[r2SCAN meta-GGA] LiSi8 in No. 215: unit-cell volume = 165.6 Å³, number of atoms in the cell = 9
[r²SCAN+rVV10] Bi2Sr6PS in No. 14: unit-cell volume = 718.6 Å³, number of atoms in the cell = 20, volume per atom = 35.93 Å³
[optPBE-vdW] Hg3GeSe4 in No. 5 (remark: doubtful: it relaxed to a cell whose proportions differ from the given one's by over 8%): unit-cell volume (Z = 2) = 492.6 Å³
[r2SCAN meta-GGA] Fe16Hf6Si7 in No. 225: unit-cell volume = 1536 Å³, number of formula units Z = 4
[TM] Al2Ga3As4Sb in No. 160: unit-cell volume (hexagonal axes) = 710.1 Å³, number of formula units Z = 3
[HSE06 hybrid DFT] Ag2BeSiS4 in No. 1: unit-cell volume (24 atoms) = 463.2 Å³, volume per atom = 19.30 Å³
[r²SCAN+rVV10] AuKCs2O2 in No. 136: unit-cell volume = 314.9 Å³, number of atoms in the cell = 12
[r²SCAN+rVV10] indium sulfide iodide in No. 59: unit-cell volume (6 atoms) = 184.6 Å³, volume per atom = 30.77 Å³